* Ta3WN4 (P-6m2): rev-vdW-DF2 unit-cell volume 85.38 Å³, number of formula units Z 1
* Sn2MgSb2 (No. 166): PET-MAD-S 1.6 (machine-learned potential) unit-cell volume (hexagonal axes, Z = 3) 427.5 Å³, volume per atom 28.50 Å³
* CuCsBr3 (No. 20): r2SCAN+rVV10 unit-cell volume 1188 Å³, number of formula units Z 8, volume per atom 29.70 Å³
* Ti3MoCu4 (R-3m): EAM (force field) unit-cell volume (hexagonal axes) 349.4 Å³, number of atoms in the cell 24, volume per atom 14.56 Å³
* AgSe (No. 205): r²SCAN unit-cell volume (16 atoms) 380.8 Å³, volume per atom 23.80 Å³
* anti-Ruddlesden-Popper Sr4Sb2O: r2SCAN+rVV10 unit-cell volume (Z = 2) 422.8 Å³
* Cs5HBr3F (No. 8): r2SCAN+SOC unit-cell volume (20 atoms) 819.3 Å³
* Al3Ni2 (Immm): r2SCAN+rVV10 unit-cell volume 129.2 Å³, number of atoms in the cell 10
* GaScN2 (No. 156): PET-MAD-S 1.6 (machine-learned potential) unit-cell volume 51.51 Å³, number of formula units Z 1
* chalcopyrite-type SnZnSb2: revPBE unit-cell volume 537.0 Å³, number of formula units Z 4
* AlNbHf2 (No. 63): GGA-PBEsol unit-cell volume (Z = 4) 300.7 Å³
* SnScNaS4 (No. 51): r²SCAN unit-cell volume 329.4 Å³, number of atoms in the cell 14, volume per atom 23.53 Å³
* NiPt2ZrGe4 (No. 6): SevenNet-l3i5 (machine-learned potential) unit-cell volume (8 atoms) 135.1 Å³, volume per atom 16.89 Å³
* Sn3Li2O7 (No. 12): r2SCAN+rVV10 unit-cell volume (Z = 2) 283.0 Å³, volume per atom 11.79 Å³
* CaAc2TlN (P4/mmm): r2SCAN+rVV10 unit-cell volume 140.9 Å³, number of atoms in the cell 5
* BiMn2O6As (No. 62): r2SCAN+U unit-cell volume 559.2 Å³, number of formula units Z 4